Compound  Space group  Method  Result
Ba2RhSbO6  Fm-3m  DFT (r2SCAN)  frequency of the uppermost O NQR line 2.81 MHz
SrSiO3  Pna21  DFT (r2SCAN)  phonon contribution to the Helmholtz free energy (T = 50 K) 80 meV atom⁻¹; phonon contribution to the Helmholtz free energy (T = 100 K) 79 meV atom⁻¹; phonon contribution to the Helmholtz free energy (T = 200 K) 69 meV atom⁻¹; phonon contribution to the Helmholtz free energy (T = 298 K) 52 meV atom⁻¹; phonon contribution to the Helmholtz free energy (T = 600 K) -32 meV atom⁻¹; phonon contribution to the Helmholtz free energy (T = 1000 K) -197 meV atom⁻¹
Ca1 Cu1 N1  No. 63  DFT (r2SCAN)  formation energy per atom -0.58 eV per atom
Ti4 W5  No. 164  PET-OMAD-S (machine-learned potential)  average volume per atom 15.6 Å³ per atom